Simulation summary

CaC12 (P6/mmm) by rev-vdW-DF2 => unit cell volume (Z = 1) 122.6 Å³, volume per atom 9.431 Å³